Computed values

When MnO7P2 (No. 2) (300 K) is calculated with r2SCAN+U, the force from third-order IFCs as % of that from second-order IFCs at classical thermal displacements is 13, the percent 4-phonon contribution to τ⁻¹ of heat-carrying phonons is 19 and the percentage contribution of tunneling to thermal conductivity is 5.
We ran r2SCAN+D3 on Se51Ge30Si10Sb9 glass (remark: a learned potential made the glass) and found that its formation energy is -0.165 eV atom⁻¹.
We ran r²SCAN on Cs2LiO4P (No. 36) (300 K) and found that its median speed of the phonons responsible for heat conduction along the hardest heat-flow direction is 1.4 km s⁻¹ and its median lifetime of heat-carrying phonons along the direction of lowest thermal conductivity is 9.1 ps.
We ran r2SCAN+rVV10 and r2SCAN on Rb2CuVS4 (Fddd) and found that its hole Fröhlich coupling constant is 4.05, its E_bind of the hole polaron is 83 meV and its effective LO phonon energy ħω_LO is 20 meV.
When LaZn12 (I4/mmm) is calculated with r²SCAN, the interband ε2 at 3 eV is 13 and the interband ε2 at 5 eV is 5.1.
We ran r2SCAN+rVV10 on BiCaHf (No. 129) and found that its daylight transmittance of a 10 nm film is 42 %, its bandwidth of hyperbolic dispersion is 0.29 eV and its average interband dielectric loss factor ε″ over the 800–2500 nm band is 9.9.
We ran PBEsol+SOC on AuCuFe2O4 (No. 187) (-2.4% isotropic strain within the (0001) plane) and found that its total magnetic moment per atom is 0.91 μ_B/atom.
When NbAl5 (P6322) is calculated with r²SCAN, the enthalpy of formation is -0.23 eV atom⁻¹.
When Ac3As2Se (No. 71) is calculated with r2SCAN+rVV10, the interband ε2 at 0.5 eV is 0.68, the interband ε2 at 0.75 eV is 0.23, the interband ε2 at 1 eV is 0.10, the interband ε2 at 1.25 eV is 0.08, the interband ε2 at 1.5 eV is 0.07 and the interband ε2 at 2 eV is 2.1.
We ran r²SCAN on Mg2O8Sn3 (No. 12) and found that its elastic constant C44 is 73.5 GPa, its elastic constant C55 is 57.5 GPa, its elastic constant C66 is 23.1 GPa, its elastic constant C15 is 20.6 GPa, its elastic constant C25 is -7.9 GPa and its elastic constant C35 is -21.4 GPa.
When BiCdGeP (No. 24) is calculated with PET-OMat-S (machine-learned potential), the enthalpy of formation is 0.09 eV atom⁻¹.
We ran r2SCAN with HSE06 band edges on a Si monovacancy in MgSiSr (No. 62) (at the allowed chemical potentials that minimize its formation energy) (remark: further charges may be stable) and found that its formation energy with the Fermi level at midgap is 1.15 eV.
When AlCdSbTe (No. 160) is calculated with r²SCAN, the crystallographic density Dx is 5.03 g/cc, the E_hull (compound itself excluded from the hull) is 18 meV per atom and the crystal binding energy relative to isolated atoms is 2.77 eV atom⁻¹.
We ran r2SCAN+rVV10 on P63/mmc Ti2AlC(0001) on P6/mmm CoSn(0001) and found that its ideal work of separation (W_sep) is 4.84 J/m², its shortest nearest-neighbor distance across the interface is 2.50 Å and its contact potential difference Φ(Ti2AlC) − Φ(CoSn) is 0.06 eV.
We ran r²SCAN on Na2S6Sc2Te (No. 12) and found that its average partial charge on sodium by Bader partitioning is 0.87 e, its average partial charge on scandium by Bader partitioning is 1.88 e, its average partial charge on tellurium by Bader partitioning is 1.34 e and its average partial charge on sulfur by Bader partitioning is -1.14 e.
When Al on Sb's site in stibnite Sb2S3 (Pnma) (site 4c at 0.35 0.25 0.97, in the growth that favours it most) is calculated with r2SCAN+rVV10 with HSE06 band edges (remark: further charges may be stable), the formation energy in the 0 charge state with the Fermi level at the valence band maximum is 0.68 eV, the formation energy in the -1 charge state with the Fermi level at the valence band maximum is 2.37 eV and the formation energy in the -2 charge state with the Fermi level at the valence band maximum is 3.69 eV.